DFT results

Compound  Space group  System  Theory  Remark  Result  observed
CrVO3  P1  -  r2SCAN+U shifted to the HSE06 gap  -  calculated absorption threshold measured from the band-gap energy 0.01 eV; E_onset (direct absorption, α = 10/μm) 2.86 eV; optical absorption coefficient for vertical transitions at a wavelength of 589 nm 0.00 per μm; maximum theoretical PV efficiency for a 0.5-micrometer-thick absorber (direct absorption only) 11.3 %  -
Ge2Te3  P-31m  -  r2SCAN+rVV10  -  calculated E_gap with SO coupling 0.00 eV  -
h-boron nitride  -  C(N)–B(N)  HSE  -  binding energy of the complex (> 0 is attractive) for Fermi level in the middle of the gap 0.33 eV; binding energy of the complex (> 0 is attractive) for neutral pair from neutral constituents 0.68 eV  -
Cu2HgGeS2Te2  Fmm2  -  HSE  doubtful  calculated Eg 0.64 eV  -
β-lead dioxide  -  -  r²SCAN  -  calculated density 9.39 g/cm^3  density 9.4 g/cm³ (298 K)
Mg7In3  C2/m  -  r²SCAN  -  formation energy -0.11 eV per atom  -
HfTa2  P6_3/mmc  -  r²SCAN  -  resistivity temperature coefficient α at 300 K 0.34 % per K; electrical resistivity at 77 K 28 μΩ·cm; ρ_wire (8 nm, 300 K, best of three axes) 130 μΩ·cm; electronic mean free path λ at T = 300 K weighted by contribution to the current 1.0 nm; Drude relaxation time at 300 K 3.6 fs; electronic thermal conductivity κe at 300 K estimated using the Wiedemann-Franz law 5.6 W/(m·K)  -
BaBi2  P2_1/m  (10-2) facet, outermost layer Bi, subsurface BaBi  r2SCAN+rVV10  -  work function φ 3.19 eV  -
RuTeCl  C2/m  -  HSE  -  calculated Eg 0.79 eV  -
alpha-neptunium  -  -  GGA-PBEsol  -  calculated Eg 0.00 eV  band gap 0 eV (a metal, no gap)
sodium hexanitrorhodate(III) (Na3Rh(NO2)6)  R-3m  -  r²SCAN  -  average Na vibrational frequency ωav 173 cm⁻¹; average Rh vibrational frequency ωav 237 cm⁻¹; average N vibrational frequency ωav 827 cm⁻¹; average O vibrational frequency ωav 461 cm⁻¹  -
YMg2Ni9  R-3m  -  r²SCAN  -  per-axis rms displacement of Y atoms from equilibrium at 0 K 0.039 Å; per-axis rms displacement of Mg atoms from equilibrium at 0 K 0.056 Å; per-axis rms displacement of Ni atoms from equilibrium at 0 K 0.041 Å  -